First-principles data

vdW-DF3-opt2 gives W2BiSmO9 (Pnma, orthorhombic) a formation energy from the elements of -2.5 eV/atom.